Computed values

Q: What does r2SCAN give for IrSb2 [Pa-3]?
A: The cell volume is 268.1 Å³ and the number of formula units Z is 4.

Q: What does SevenNet-0 (machine-learned potential) give for cubic LiNi [Pm-3m]?
A: The cell volume is 21.46 Å³, the number of formula units Z is 1 and the volume per atom is 10.73 Å³.

Q: What does PBEsol give for diamond-cubic germanium?
A: The cell volume (8 atoms) is 185.4 Å³ and the volume per atom is 23.18 Å³.

Task: estimate the SevenNet-0 (machine-learned potential) result for tetragonal InLa2O6Ti [P4/mmm].
Answer: cell volume (Z = 1) 135.5 Å³

Q: What does PET-OMat-S (machine-learned potential) give for trigonal HgSSeZn [P3m1]?
A: The cell volume (4 atoms) is 100.9 Å³.

Task: estimate the GFN1-xTB (tight binding) result for Al2PAs [R3m].
Answer: cell volume (hexagonal axes) 257.3 Å³ and number of formula units Z 3

Task: estimate the r²SCAN+rVV10 result for monoclinic O6Pt2Sn [C2/m].
Answer: cell volume (Z = 2) 216.4 Å³

Q: What does r²SCAN+rVV10 give for orthorhombic BrClFH3Sn [Pnma]?
A: The cell volume (Z = 4) is 577.4 Å³.

Q: What does r²SCAN+rVV10 give for orthorhombic In2PbSe4 [Cccm]?
A: The cell volume (Z = 4) is 796.0 Å³.

Q: What does PET-MAD-S 1.6 (machine-learned potential) give for hexagonal Al3Sc2Zr2 [P6/mmm]?
A: The cell volume (Z = 1) is 140.7 Å³.

Task: estimate the PBE result for cubic potassium hexafluoromanganate.
Answer: cell volume (36 atoms) 588.2 Å³ and volume per atom 16.34 Å³

Task: estimate the r²SCAN+U result for orthorhombic Cu3O5Sr2 [Immm].
Answer: cell volume (Z = 2) 248.2 Å³

Q: What does RPBE give for cubic AgRu2Ta [Fm-3m]?
A: The cell volume (16 atoms) is 254.9 Å³ and the volume per atom is 15.93 Å³.

Task: estimate the HSE06 result for cubic InPdTiZn [F-43m].
Answer: cell volume (16 atoms) 263.2 Å³

Task: estimate the PBEsol result for CuMgZnGaS4 [I-4].
Answer: cell volume 312.5 Å³, number of formula units Z 2 and volume per atom 19.53 Å³

Q: What does HSE06 give for triclinic C5Ge3 [P1]?
A: The cell volume (8 atoms) is 92.66 Å³.